Simulation summary

[r2SCAN+rVV10] K2EuGeSe5 (P2_1/c, #14): distance to the next valence band of its spin = 0.00 eV, distance to the valence top of the other spin = 1.89 eV